Calculated properties

Within r2SCAN with HSE06 band edges, a Sn_Bi center in Aurivillius-phase SrBi2Ta2O9 (Cmc21, #36) is found to have a transition level above valence band (+1/-1) of 2.42 eV and a transition level below conduction band (+1/-1) of 1.33 eV.